With r2SCAN, we obtain for CuPd3Sr2Zn4 (space group P-4m2) an energy above the convex hull of 38 meV/atom, an E_coh of 3.04 eV/atom, a Fermi-level density of states of 0.36 per eV per atom, an unrenormalised electronic heat capacity coefficient of 8.5 mJ/(mol K²) and a crystal density of 6.97 g/cm^3.

With r2SCAN, we obtain for Ge2Ir2Y (space group I4/mmm) an energy above the convex hull of 12 meV/atom, an E_coh of 6.06 eV/atom, a Fermi-level density of states of 0.34 per eV per atom, an unrenormalised electronic heat capacity coefficient of 4.00 mJ/(mol K²), a crystal density of 11.72 g/cm^3 and a formation energy E_f calculated with spin–orbit coupling (SOC) of -0.812 eV/atom.

Calculations on Rh3ScY2 (space group P4/mmm) with r2SCAN yield an energy above the convex hull of 25 meV/atom, an E_coh of 5.68 eV/atom, a Fermi-level density of states of 0.39 per eV per atom, an unrenormalised electronic heat capacity coefficient of 5.52 mJ/(mol K²) and a crystal density of 7.83 g/cm^3.

With r2SCAN+rVV10, we obtain for a-Ge25Si25Te50 (remark: a learned potential made the glass) a vibrational entropy (300 K) of 4.79 k_B per atom and a ZPVE of 30.2 meV/atom.

With r2SCAN, harmonic, we obtain for O5Sc4 (space group I4/m) an upper-to-lower edge frequency ratio of the lowest phonon band gap (r2SCAN, 1 if no gap) of 1.11, a zero-point energy (ZPE) calculated with r2SCAN of 63.9 meV/atom and a S_vib(298 K, r2SCAN) of 152.1 J/(mol K).

With PBEsol+DMFT, we obtain for CoIr3 (space group Imm2) a Sommerfeld parameter γ of 24.800 mJ/(mol K²).

With PBEsol+DMFT, we obtain for Co6MgP4 (space group P-6m2) a Sommerfeld parameter γ of 23.32 mJ/(mol K²).

With r2SCAN, we obtain for Co3Ni4Ir (space group C2/m) an energy above the convex hull of 57 meV/atom, an E_coh of 4.96 eV/atom, a Fermi-level density of states of 0.98 per eV per atom, an unrenormalised electronic heat capacity coefficient of 18.40 mJ/(mol K²), a crystal density of 11.18 g/cm^3 and a formation energy E_f calculated with spin–orbit coupling (SOC) of 0.030 eV/atom.

Calculations on Cu2Al3 co-doped with Co (4 of 8 Cu sites) and Zn (4 of 12 Al sites) with r2SCAN (remark: it fails the test of stability) yield a volume change vs. the unreacted elements of 0.743 %, a formation enthalpy of -0.224 eV/atom and a formation energy relative to competing phases of 0.101 eV/atom.

With r2SCAN+rVV10, we obtain for C12H12Ag2N8Zn (space group P-42_1c) a vibrational contribution to the entropy at 50 K of 56 J/(mol K), a vibrational contribution to the entropy at 100 K of 147 J/(mol K), a vibrational contribution to the entropy at 200 K of 298 J/(mol K), a vibrational contribution to the entropy at 298 K of 420 J/(mol K), a vibrational contribution to the entropy at 600 K of 742 J/(mol K) and a vibrational contribution to the entropy at 1000 K of 1068 J/(mol K).

With r2SCAN, we obtain for Ti4SiC2Sb (space group P-6m2) an energy above the convex hull of 49 meV/atom, an E_coh of 5.94 eV/atom, a Fermi-level density of states of 0.47 per eV per atom, an unrenormalised electronic heat capacity coefficient of 8.88 mJ/(mol K²), a crystal density of 5.46 g/cm^3 and a formation energy E_f calculated with spin–orbit coupling (SOC) of -0.790 eV/atom.

Calculations on Ca3Mg (space group Pm-3m) with r2SCAN yield an energy above the convex hull of 42 meV/atom, an E_coh of 2.00 eV/atom, a Fermi-level density of states of 1.10 per eV per atom, an unrenormalised electronic heat capacity coefficient of 10.36 mJ/(mol K²) and a crystal density of 1.63 g/cm^3.

Calculations on CaTiIrAl (space group P4/nmm) with PBEsol+DMFT yield a Sommerfeld parameter γ of 1.740 mJ/(mol K²).

With r2SCAN, we obtain for Na4Zn2SnGe (space group Amm2) an energy above the convex hull of 16 meV/atom, an E_coh of 2.00 eV/atom, a Fermi-level density of states of 0.07 per eV per atom, an unrenormalised electronic heat capacity coefficient of 1.36 mJ/(mol K²), a crystal density of 3.48 g/cm^3 and a formation energy E_f calculated with spin–orbit coupling (SOC) of -0.204 eV/atom.

Calculations on La3Sn3Y2 (space group P6_3/mcm) with r2SCAN yield an energy above the convex hull of 15 meV/atom, an E_coh of 4.57 eV/atom, a Fermi-level density of states of 0.53 per eV per atom, an unrenormalised electronic heat capacity coefficient of 10.08 mJ/(mol K²), a crystal density of 6.13 g/cm^3 and a formation energy E_f calculated with spin–orbit coupling (SOC) of -0.841 eV/atom.

With r2SCAN+rVV10, we obtain for AuBi8Pd3 (space group R-3) an energy above the convex hull of 18 meV/atom, an E_coh of 3.28 eV/atom, a Fermi-level density of states of 0.39 per eV per atom, an unrenormalised electronic heat capacity coefficient of 11.2 mJ/(mol K²), a crystal density of 11.64 g/cm^3 and a formation energy E_f calculated with spin–orbit coupling (SOC) of -0.125 eV/atom.

Calculations on As4Cd2GeSn (space group I-4) with r2SCAN+rVV10 yield a vibrational contribution to the entropy at 50 K of 50.4 J/(mol K), a vibrational contribution to the entropy at 100 K of 121.6 J/(mol K), a vibrational contribution to the entropy at 200 K of 232.0 J/(mol K), a vibrational contribution to the entropy at 298 K of 304.8 J/(mol K), a vibrational contribution to the entropy at 600 K of 440.8 J/(mol K) and a vibrational contribution to the entropy at 1000 K of 541.6 J/(mol K).

Calculations on Hf5Mn4Fe (space group P4/mmm) with PBEsol+DMFT yield a Sommerfeld parameter γ of 78.25 mJ/(mol K²).

Calculations on GaLa4 (space group P-42_1c) with r2SCAN yield an energy above the convex hull of 59 meV/atom, an E_coh of 3.96 eV/atom, a Fermi-level density of states of 1.07 per eV per atom, an unrenormalised electronic heat capacity coefficient of 12.55 mJ/(mol K²) and a crystal density of 6.18 g/cm^3. Experiment gives GaLa4 (amorphous, metallic glass) a Sommerfeld coefficient of 7.3 ×10⁻⁴ k_B/K per atom (low-temperature specific heat).

With r2SCAN, we obtain for AuK2O4P (space group P2_1/m) a vibrational contribution to the entropy at 50 K of 29.6 J/(mol K), a vibrational contribution to the entropy at 100 K of 79.2 J/(mol K), a vibrational contribution to the entropy at 200 K of 155.2 J/(mol K), a vibrational contribution to the entropy at 298 K of 211.2 J/(mol K), a vibrational contribution to the entropy at 600 K of 328.0 J/(mol K) and a vibrational contribution to the entropy at 1000 K of 424.0 J/(mol K).

Calculations on Co4IrZr (space group F-43m) (+1% uniaxial strain along [001]) with PBEsol+DMFT yield a Sommerfeld parameter γ of 95.28 mJ/(mol K²).

With r2SCAN, we obtain for CuYZn (space group C2/m) an energy above the convex hull of 6 meV/atom, an E_coh of 3.51 eV/atom, a Fermi-level density of states of 0.58 per eV per atom, an unrenormalised electronic heat capacity coefficient of 4.08 mJ/(mol K²) and a crystal density of 6.51 g/cm^3.

With r2SCAN, we obtain for Y3ScMg4 (space group P4/mmm) an energy above the convex hull of 7 meV/atom, an E_coh of 2.99 eV/atom, a Fermi-level density of states of 0.90 per eV per atom, an unrenormalised electronic heat capacity coefficient of 16.96 mJ/(mol K²) and a crystal density of 3.19 g/cm^3.

With r2SCAN, we obtain for B2CoMn (space group P2_1/m) an energy above the convex hull of 70 meV/atom, an E_coh of 5.39 eV/atom, a Fermi-level density of states of 0.38 per eV per atom, an unrenormalised electronic heat capacity coefficient of 3.60 mJ/(mol K²) and a crystal density of 7.01 g/cm^3.